| crystal | space group | theory | result |
|---|---|---|---|
| tetragonal AgGaS2 | - | GGA-PBEsol | unit cell volume (16 atoms) 334.8 Å³; volume per atom 20.92 Å³ |
| Se | C2/m | LDA | unit cell volume (6 atoms) 134.8 Å³ |
| WSiO5 | C2/c | r²SCAN | unit cell volume 352.2 Å³; number of atoms in the cell 28; volume per atom 12.58 Å³ |
| C5H14AsNO4 | P21 | r2SCAN+rVV10 | unit cell volume 416.0 Å³; number of atoms in the cell 50; volume per atom 8.320 Å³ |